Simulation summary

OsHf6Sb2 in #189 by PBEsol -> unit cell volume 185.7 Å³, number of formula units Z 1
Al(CO3)(OH) in Cc by HSE06 -> unit cell volume (28 atoms) 296.2 Å³, volume per atom 10.58 Å³
BiLaO4 in #15 by r2SCAN -> unit cell volume (24 atoms) 356.6 Å³
SnMg2O4 in #55 by PET-OMAD-S+D3(BJ) (machine-learned potential) -> unit cell volume 152.8 Å³, number of atoms in the cell 14, volume per atom 10.92 Å³
WCl4 in #12 by PET-OMat (a learned potential that was trained on PBE), at its own relaxed structure and not DFT's (remark: in space group P-1) -> unit cell volume (20 atoms) 587.8 Å³
HfO in #189 by r2SCAN -> unit cell volume (Z = 3) 74.64 Å³
Hf3Nb2C5 in R-3m by LDA -> unit cell volume (hexagonal axes, 30 atoms) 345.7 Å³
NiCo in #221 by MEAM (force field) -> unit cell volume 22.09 Å³, number of atoms in the cell 2